Compound, Symmetry, Case, Theory, Remark, Formation energy at the VBM for charge state +2 [eV], Formation energy at the VBM for charge state +1 [eV], Formation energy at the VBM for charge state 0 [eV], Formation energy at the VBM for charge state -1 [eV], Formation energy at the VBM for charge state -2 [eV]
tetragonal Ag₂HgSnS₄, No. 121, "vacant tin site (Va_Sn), at the defect's most favorable μ limit", r²SCAN+rVV10 with HSE06 band edges, further charges may be stable, 1.00, 1.63, 2.17, 3.15, 4.24